Simulation summary

Compound; Space group; Case; Theory; Result; experiment
Ba2MgAs2; Cmc21; (100) surface, 9.1 Å film; DFT-HSE06; calculated VBM–CBM gap 1.0 eV; -
VNICl3; P-1; -; r2SCAN+U+rVV10; "square root of the a-axis mean-square displacement of V at 298 K 0.123 Å; V rms displacement from equilibrium along b, ⟨u_b²⟩^(1/2), at 298 K 0.122 Å; u_rms of V along c at 298 K 0.133 Å; square root of the a-axis mean-square displacement of N at 298 K 0.153 Å; N rms displacement from equilibrium along b, ⟨u_b²⟩^(1/2), at 298 K 0.126 Å; u_rms of N along c at 298 K 0.144 Å"; -
tetragonal MgZnSSe; P-4m2, tetragonal; -; RS-DDH+SOC; calculated lowest direct bandgap 3.480 eV; -
V2GaN; P63/mmc; -; r2SCAN+DMFT at 600 K with a fixed double counting, paramagnetic; "DMFT gap in the paramagnetic phase 0.0 eV; effective mass enhancement from dynamical mean-field theory 1.30"; -
Tl3Mn2PdCl9; P-3m1; -; r2SCAN+U+rVV10; ΔE_f -1.3 eV/atom; -
orthorhombic W3CrB4; Amm2, orthorhombic; -; DFT-r2SCAN; "elastic modulus c44 232 GPa; elastic modulus c55 214 GPa; elastic modulus c66 264 GPa"; -
orthorhombic Ba3Ag2Ga9; Immm, orthorhombic; -; DFT-r2SCAN; "mean Bader effective charge Q_B of Ba 1.17 e; mean Bader effective charge Q_B of Ag -0.34 e; mean Bader effective charge Q_B of Ga -0.31 e"; -
monoclinic HfZr2Sn4Sb2; C2, monoclinic; -; HSE06 with spin-orbit coupling; spin–orbit lowering of the HSE06 gap E_g 0.00 eV; -
orthorhombic CsCu2NbTe4; Pna2_1, orthorhombic; -; r2SCAN+rVV10; "mean Bader basin volume V_Bader of Cs 39.1 Å^3; mean Bader basin volume V_Bader of Cu 16.1 Å^3; mean Bader basin volume V_Bader of Nb 16.8 Å^3; mean Bader basin volume V_Bader of Te 41.4 Å^3"; -
hexagonal Rb2NaP; P6_3/mmc, hexagonal; -; r2SCAN+rVV10; "m_n* parallel to the (001) plane 0.17 m0; m_e* along c 0.21 m0"; -
monoclinic K2BiNi3O8; P2_1/c, monoclinic; -; r2SCAN+U; bulk modulus B 72 GPa; -
MoRh; P4/mmm; -; DFT-r2SCAN; "calculated density 11.36 g/cm3; nearest-neighbor distance averaged over all atoms 2.731 Å; a 2.731 Å; cell length c 3.897 Å; mean interatomic distance between molybdenum and its 12 nearest neighbouring atoms 2.739 Å"; -
Tl3VS4; I-43m; -; r2SCAN, corrected for spin-orbit coupling; calculated VBM–CBM gap 2.2 eV; band gap 1.76 eV (cubic, photoconductivity)
rhombohedral SrIn2SnO6; R-3, rhombohedral; -; DFT (LDA); electron effective mass 0.31 m0; -
orthorhombic Cs2NaScP2; Ibam, orthorhombic; -; DFT-HSE06; calculated VBM–CBM gap 1.9 eV; -
La2MgCu4Al3; P-4m2; -; DFT-r2SCAN; "mean Bader effective charge Q_B of La 1.44 e; mean Bader effective charge Q_B of Mg 1.44 e; mean Bader effective charge Q_B of Cu -1.66 e; mean Bader effective charge Q_B of Al 0.77 e"; -